- Ru2ScP2 (No. 139): r2SCAN-L DOS within ~0.2 eV of EF 0.396 states/eV per atom
- hcp Ru (P63/mmc), +1.6% biaxial strain in the (0001) plane: EAM (force field) (remark: without LO-TO splitting) maximum zone-center phonon frequency (no LO-TO splitting) 339 cm⁻¹
- TaNbGaC (P-6m2): r²SCAN number of 4p electrons per gallium atom in filled states 2.2, band center ε_4p − EF of occupied Ga states -3.28 eV, number of 2p electrons per carbon atom in filled states 3.2, band center ε_2p − EF of occupied C states -5.08 eV
- MoAu2Pd2Te5 (No. 147): r2SCAN+rVV10 volume 23.7 Å^3/atom
- Ir4SrB4 (No. 86), Ir-193 Mossbauer data: r²SCAN isomer shift (IS) at the Ir site relative to Ir metal 0.06 mm/s
- Fe8Co3 (C2/m), (010) surface: r²SCAN specific surface energy 2.66 J m⁻²
- Sm2CuS2O14Te2 (No. 2): r2SCAN and HSE06 static k value 8.9
- Ga2AlN2Sb (P63mc): HSE06 theoretical bandgap 0.00 eV
- SnGa2Pd2Sc (No. 164): r²SCAN Sc 3d partial density of states at the Fermi level per eV per Sc atom 0.73, Pd 4d partial density of states at the Fermi level per eV per Pd atom 0.24, Ga 4s partial density of states at the Fermi level per eV per Ga atom 0.072, Ga 4p partial density of states at the Fermi level per eV per Ga atom 0.41, Sn 5s partial density of states at the Fermi level per eV per Sn atom 0.10, Sn 5p partial density of states at the Fermi level per eV per Sn atom 0.24
- Rb2SeF4Br2 (I4/mmm): PBEsol (remark: doubtful) electron band mass 0.55 m0
- (114) Pd2Ge surface (No. 62): r²SCAN electron work function 4.85 eV
- fluorite-type NiSi2(110) deposited on cubic BN(100), fit 2: r2SCAN+rVV10 (remark: this method failed a lab check: work of separation) work of interfacial separation 2.52 J m⁻²
- MgAs4 (No. 92), Sn at the As position, site 8b at 0.07 0.68 0.8: r2SCAN with HSE06 band edges ZPL of the conduction-band-to-defect transition (initial charge state 0) 1.14 eV, lattice relaxation energy for electron capture by the 0 charge state 0.17 eV, mean phonon energy of the q → q − 1 electron-capture transition with q = 0 22 meV, Huang–Rhys factor (lower bound) for electron capture in the 0 charge state 7.8, configuration-coordinate crossing-point barrier for electron capture by the 0 charge state 1.35 eV, PL peak position for radiative electron capture by the 0 charge state 0.96 eV
- AlMoGe (No. 22): r²SCAN crystal density 7.22 g/cm^3, energy relative to competing phases 29 meV per atom, atomisation energy per atom 4.60 eV per atom, DOS at EF 0.55 per eV per atom
- Zn-kapellasite (Cu3ZnO6H6Cl2): r2SCAN+U+rVV10 Cu magnetic moment 0.73 μB, O magnetic moment 0.06 μB
- In2Ba4Te2Se5 (No. 127), at 600 K: r2SCAN+rVV10 Λ_median of heat-carrying phonons 9.5 nm, median velocity of the phonons responsible for heat conduction 1.7 km/s, median lifetime of heat-carrying phonons 5.6 ps
- MgHfN2 (I41/amd): r²SCAN frequency of the highest polar LO mode 723 cm⁻¹
- Bi2Ge2Te5 (P-3m1): r²SCAN compression modulus 19 GPa
- KCdPuTe3 (Cmcm): r2SCAN+rVV10 opposite-spin valence band edge below the VBM 0.65 eV, fully spin-polarised energy range at the bottom of the conduction band 1.21 eV
- ZnPt2Mo (No. 123), on the lattice of MoRh2Zn: PBEsol frequency of the lowest Γ-point optical mode (negative values denote imaginary frequencies) 112.2 cm⁻¹
- (In2O3)0.219(MgO)0.387(ZnO)0.323(Ga2O3)0.071 glass: r2SCAN+rVV10 (remark: a learned potential made the glass; this method failed its lab check; its conductivities tend to be low) Allen–Feldman κ at 600 K 0.928 W m-1 K-1
- V2TiO7 (No. 205): r²SCAN crystal density 2.76 g/cm^3, energy relative to competing phases -20 meV per atom, atomisation energy per atom 6.14 eV per atom
- RbTeO3 (No. 107): r²SCAN magnetic moment 0.00 μB per atom
- Au2Sb3Xe2F19 (No. 2), Sb-121 Mossbauer data: r2SCAN+rVV10 mean IS (vs. InSb) 9.72 mm/s